r2SCAN run on RhTiAs in Pnma finished: electric field gradient (EFG) Vzz at titanium nuclei = -2.06 ×10²¹ V/m², η of the EFG at Ti = 0.02, magnitude of CQ(Ti) = 12.3 MHz, maximum titanium nuclear quadrupole resonance (NQR) frequency = 2.63 MHz, electric field gradient (EFG) Vzz at rhodium nuclei = 1.33 ×10²¹ V/m², η of the EFG at Rh = 0.18
r2SCAN run on InAg₃Sr in Imma finished: electric field gradient (EFG) Vzz at strontium nuclei = 3.18 ×10²¹ V/m², η of the EFG at Sr = 0.06, magnitude of CQ(Sr) = 23.4 MHz, maximum strontium nuclear quadrupole resonance (NQR) frequency = 3.91 MHz, electric field gradient (EFG) Vzz at indium nuclei = 8.16 ×10²¹ V/m², η of the EFG at In = 0.50
r2SCAN run on PbZr₂C in P6₃/mmc finished: electric field gradient (EFG) Vzz at zirconium nuclei = 4.11 ×10²¹ V/m², η of the EFG at Zr = 0.00, magnitude of CQ(Zr) = 17.5 MHz, maximum zirconium nuclear quadrupole resonance (NQR) frequency = 5.25 MHz, electric field gradient (EFG) Vzz at lead nuclei = -67.1 ×10²¹ V/m², η of the EFG at Pb = 0.00
r²SCAN+U+rVV10 run on W6PCl17 in C2 finished: electric field gradient (EFG) Vzz at phosphorus nuclei = 1.65 ×10²¹ V/m², η of the EFG at P = 0.47
r2SCAN run on Zr₃GaN₂ in P6₃/mmc finished: electric field gradient (EFG) Vzz at gallium nuclei = -15.6 ×10²¹ V/m², η of the EFG at Ga = 0.00, magnitude of CQ(Ga) = 64.5 MHz, maximum gallium nuclear quadrupole resonance (NQR) frequency = 32.3 MHz, electric field gradient (EFG) Vzz at nitrogen nuclei = -0.30 ×10²¹ V/m², η of the EFG at N = 0.00
r²SCAN+rVV10 run on ordered LiI₀.₇₅Br₀.₂₅ in Pmn2₁ finished: electric field gradient (EFG) Vzz at bromine nuclei = -0.47 ×10²¹ V/m², η of the EFG at Br = 0.93, magnitude of CQ(Br) = 3.53 MHz, maximum bromine nuclear quadrupole resonance (NQR) frequency = 2.01 MHz
r2SCAN run on C40 VSi2 in P6422 finished: electric field gradient (EFG) Vzz at vanadium nuclei = -2.54 ×10²¹ V/m², η of the EFG at V = 0.16, magnitude of CQ(V) = 3.19 MHz, maximum vanadium nuclear quadrupole resonance (NQR) frequency = 0.682 MHz, electric field gradient (EFG) Vzz at silicon nuclei = -1.93 ×10²¹ V/m², η of the EFG at Si = 0.32
r2SCAN run on Ta4Mo2Ga3C3 in C2/c finished: electric field gradient (EFG) Vzz at molybdenum nuclei = -1.29 ×10²¹ V/m², η of the EFG at Mo = 0.74, magnitude of CQ(Mo) = 0.684 MHz, maximum molybdenum nuclear quadrupole resonance (NQR) frequency = 0.189 MHz
r2SCAN run on Cu2Cr3SnS8 in R-3m finished: electric field gradient (EFG) Vzz at copper nuclei = -1.25 ×10²¹ V/m², η of the EFG at Cu = 0.00, magnitude of CQ(Cu) = 6.65 MHz, maximum copper nuclear quadrupole resonance (NQR) frequency = 3.32 MHz, electric field gradient (EFG) Vzz at chromium nuclei = -0.53 ×10²¹ V/m², η of the EFG at Cr = 0.08
r²SCAN+U run on PbFe(SeO4)2 in C2/m finished: electric field gradient (EFG) Vzz at lead nuclei = -16.9 ×10²¹ V/m², η of the EFG at Pb = 0.05, electric field gradient (EFG) Vzz at iron nuclei = 16.8 ×10²¹ V/m², η of the EFG at Fe = 0.67, electric field gradient (EFG) Vzz at selenium nuclei = -1.27 ×10²¹ V/m², η of the EFG at Se = 0.55
r2SCAN run on SnCrSeF₂ in P4/mmm finished: electric field gradient (EFG) Vzz at fluorine nuclei = 11.1 ×10²¹ V/m², η of the EFG at F = 0.04
r2SCAN run on RhZrY in Pmmn finished: electric field gradient (EFG) Vzz at yttrium nuclei = -4.20 ×10²¹ V/m², η of the EFG at Y = 0.21, electric field gradient (EFG) Vzz at zirconium nuclei = 4.92 ×10²¹ V/m², η of the EFG at Zr = 0.10, magnitude of CQ(Zr) = 20.9 MHz, maximum zirconium nuclear quadrupole resonance (NQR) frequency = 6.27 MHz
r2SCAN run on CrNaAsO in Pmma finished: electric field gradient (EFG) Vzz at sodium nuclei = 1.56 ×10²¹ V/m², η of the EFG at Na = 0.07, magnitude of CQ(Na) = 3.91 MHz, maximum sodium nuclear quadrupole resonance (NQR) frequency = 1.96 MHz, electric field gradient (EFG) Vzz at chromium nuclei = -8.23 ×10²¹ V/m², η of the EFG at Cr = 0.36
r²SCAN+U run on AgCuMgF6 in C2/c finished: electric field gradient (EFG) Vzz at silver nuclei = -17.0 ×10²¹ V/m², η of the EFG at Ag = 0.89, electric field gradient (EFG) Vzz at copper nuclei = -23.1 ×10²¹ V/m², η of the EFG at Cu = 0.02, magnitude of CQ(Cu) = 123 MHz, maximum copper nuclear quadrupole resonance (NQR) frequency = 61.5 MHz
r2SCAN run on MgCr2SnSe6 in R3 finished: electric field gradient (EFG) Vzz at magnesium nuclei = 0.42 ×10²¹ V/m², η of the EFG at Mg = 0.00, magnitude of CQ(Mg) = 2.01 MHz, maximum magnesium nuclear quadrupole resonance (NQR) frequency = 0.602 MHz, electric field gradient (EFG) Vzz at tin nuclei = 2.30 ×10²¹ V/m², η of the EFG at Sn = 0.00
r2SCAN run on ZrNa₂Si₄O₁₁ in C2/c finished: electric field gradient (EFG) Vzz at zirconium nuclei = 7.51 ×10²¹ V/m², η of the EFG at Zr = 0.43, magnitude of CQ(Zr) = 32.0 MHz, maximum zirconium nuclear quadrupole resonance (NQR) frequency = 9.27 MHz
r2SCAN run on AgHfMgSc in P4mm finished: electric field gradient (EFG) Vzz at silver nuclei = -3.49 ×10²¹ V/m², η of the EFG at Ag = 0.00
r²SCAN+rVV10 run on CsRb2YI6 in R3 finished: electric field gradient (EFG) Vzz at cesium nuclei = 3.73 ×10²¹ V/m², η of the EFG at Cs = 0.00, magnitude of CQ(Cs) = 0.309 MHz, maximum cesium nuclear quadrupole resonance (NQR) frequency = 0.066 MHz, electric field gradient (EFG) Vzz at yttrium nuclei = -0.21 ×10²¹ V/m², η of the EFG at Y = 0.00
r2SCAN run on TlAcSe₂O₈ in C2/m finished: electric field gradient (EFG) Vzz at thallium nuclei = -9.26 ×10²¹ V/m², η of the EFG at Tl = 0.44, electric field gradient (EFG) Vzz at actinium nuclei = -50.3 ×10²¹ V/m², η of the EFG at Ac = 0.24, electric field gradient (EFG) Vzz at selenium nuclei = -5.46 ×10²¹ V/m², η of the EFG at Se = 0.71
r2SCAN run on Mo₂AlTlO₈ in P3̄m1 finished: electric field gradient (EFG) Vzz at molybdenum nuclei = 2.35 ×10²¹ V/m², η of the EFG at Mo = 0.00, magnitude of CQ(Mo) = 1.25 MHz, maximum molybdenum nuclear quadrupole resonance (NQR) frequency = 0.375 MHz
r2SCAN run on Remeika phase Sn₁₃Rh₄Pr₃ finished: electric field gradient (EFG) Vzz at rhodium nuclei = 2.26 ×10²¹ V/m², η of the EFG at Rh = 0.00
r2SCAN run on Hf2ZrB6 in P6/mmm finished: electric field gradient (EFG) Vzz at hafnium nuclei = 10.5 ×10²¹ V/m², η of the EFG at Hf = 0.00, magnitude of CQ(Hf) = 854 MHz, maximum hafnium nuclear quadrupole resonance (NQR) frequency = 183 MHz, electric field gradient (EFG) Vzz at zirconium nuclei = 4.31 ×10²¹ V/m², η of the EFG at Zr = 0.00
r2SCAN run on VMg₆H₁₆ in Fm3̄m finished: electric field gradient (EFG) Vzz at magnesium nuclei = 1.30 ×10²¹ V/m², η of the EFG at Mg = 0.22, magnitude of CQ(Mg) = 6.24 MHz, maximum magnesium nuclear quadrupole resonance (NQR) frequency = 1.85 MHz, electric field gradient (EFG) Vzz at vanadium nuclei = 0.07 ×10²¹ V/m², η of the EFG at V = 0.00
r²SCAN+rVV10 run on LaCs₃P₂S₈ in P2₁ finished: electric field gradient (EFG) Vzz at lanthanum nuclei = -7.83 ×10²¹ V/m², η of the EFG at La = 0.64, magnitude of CQ(La) = 39.0 MHz, maximum lanthanum nuclear quadrupole resonance (NQR) frequency = 8.00 MHz